Formula & Symmetry & Method & Remark & Result \\
\hline
Ca2Mn2O5 & No. 55 & MACE-MPA-0 (machine-learned potential) & not the ground state & cell volume 219.7 Å³; number of formula units Z 2 \\
Ba2IrPtIn4 & No. 38 & DFT (r2SCAN) & - & cell volume (16 atoms) 426.1 Å³ \\
CaIrF6 & No. 148 & DFT (r2SCAN) & - & cell volume (hexagonal axes, 24 atoms) 358.8 Å³ \\
GaVO4 & I-4 & MACE-MPA-0+D3(BJ) (machine-learned potential) & - & cell volume 240.5 Å³; number of formula units Z 2 \\
rock-salt KCl & Fm-3m & HSE06+D3 & - & cell volume 237.7 Å³; number of formula units Z 4 \\
NbNiPt & Imm2 & DFT (r2SCAN) & - & cell volume (Z = 2) 86.52 Å³ \\
Zr11Co4In9 & No. 65 & DFT (r2SCAN) & - & cell volume (48 atoms) 961.4 Å³; volume per atom 20.03 Å³ \\
BiAuTe & No. 198 & DFT (r2SCAN) & - & cell volume (12 atoms) 338.0 Å³ \\